Calculated properties

- LiSiB6 (Cmce): DFT (r2SCAN) elastic modulus c44 120 GPa, elastic modulus c55 174 GPa, elastic modulus c66 118 GPa
- intermetallic V₆WMn₂ (No. 12): DFT (r2SCAN) elastic modulus c44 58.8 GPa, elastic modulus c55 68.5 GPa, elastic modulus c66 54.5 GPa, elastic modulus c15 30.8 GPa, elastic modulus c25 5.0 GPa, elastic modulus c35 -32.8 GPa
- intermetallic Y₆Ag₅In (No. 65): DFT (r2SCAN) elastic modulus c11 113 GPa, elastic modulus c12 41.3 GPa, elastic modulus c13 56.1 GPa, elastic modulus c22 113 GPa, elastic modulus c23 56.6 GPa, elastic modulus c33 97.7 GPa
- C₂H₂₀CuLi₂N₆O₂₂P₆ (No. 2): r2SCAN+rVV10 elastic modulus c24 -0.2 GPa, elastic modulus c25 9.5 GPa, elastic modulus c26 3.7 GPa, elastic modulus c34 -4.5 GPa, elastic modulus c35 5.9 GPa, elastic modulus c36 4.8 GPa
- Sr₂MgPd₃Sb₄ (strontium magnesium palladium antimonide) (No. 115): DFT (r2SCAN) elastic modulus c11 95.4 GPa, elastic modulus c12 50.2 GPa, elastic modulus c13 63.3 GPa, elastic modulus c33 103 GPa, elastic modulus c44 23.3 GPa, elastic modulus c66 24.2 GPa
- KP₄N₇ (No. 62): DFT (r2SCAN) elastic modulus c44 74.3 GPa, elastic modulus c55 99.7 GPa, elastic modulus c66 82.4 GPa
- vacancy-ordered double perovskite caesium zirconium chloride: r2SCAN+rVV10 elastic modulus c11 23.4 GPa, elastic modulus c12 11.6 GPa, elastic modulus c44 10.3 GPa
- AgBi₂SbS₅ (No. 36): r2SCAN+rVV10 elastic modulus c11 94.6 GPa, elastic modulus c12 20.0 GPa, elastic modulus c13 31.5 GPa, elastic modulus c22 65.8 GPa, elastic modulus c23 24.7 GPa, elastic modulus c33 46.5 GPa